cubic Er-Tl compound ErTl (Pm-3m)
functional: r2SCAN meta-GGA
intensity reflection coefficient at 450 nm: 66 %
intensity reflection coefficient at 550 nm: 63 %
intensity reflection coefficient at 633 nm: 62 %
intensity reflection coefficient at 650 nm: 61 %